Simulation summary

DFT-r2SCAN gives BaAgBiTe3 (space group P21/m) a unit-cell volume (Z = 2) of 421.0 Å³.

DFT-r2SCAN predicts that monoclinic La2Fe2Sn2C (space group C2/m, #12) has a volume of the conventional unit cell of 303.0 Å³ and a number of formula units Z of 2.

DFT-r2SCAN predicts that KAuBr3 (space group C2/m) has a unit-cell volume (20 atoms) of 659.0 Å³ and a volume per atom of 32.95 Å³.

DFT-r2SCAN predicts that monoclinic TiWO5 (space group Cm, #8) has a unit cell volume of 184.7 Å³ and a number of atoms in the cell of 14.

SevenNet-l3i5 (machine-learned potential) predicts that Ca2CuO2F2 (space group I4/mmm) has a cell volume V (Z = 2) of 184.8 Å³.

DFT-HSE06 gives monoclinic TlSbF4 (space group P21/m, #11) a cell volume (12 atoms) of 252.0 Å³.

DFT-r2SCAN predicts that monoclinic Y3CNF2 (space group P2/m, #10) has a conventional cell volume (14 atoms) of 206.1 Å³.

DFT-PBE gives Ti3Mo2C5 (space group R-3m) a volume of the unit cell (hexagonal axes) of 306.3 Å³ and a number of atoms in the cell of 30.

DFT-r2SCAN predicts that Li3Ti4O8 (space group Cm) has a cell volume (30 atoms) of 276.0 Å³ and a volume per atom of 9.200 Å³.

PET-OMAD-S (machine-learned potential) gives monoclinic MoP2 (space group C2/m, #12) a unit cell volume of 171.8 Å³, a number of formula units Z of 4 and a volume per atom of 14.32 Å³.

r2SCAN+rVV10 gives tetragonal La3AsP2 (space group I4/mmm, #139) a unit cell volume (Z = 2) of 339.4 Å³ and a volume per atom of 28.28 Å³.

DFT (LDA) gives tetragonal MnRuZn4 (space group P4/mmm, #123) a conventional cell volume (6 atoms) of 76.49 Å³.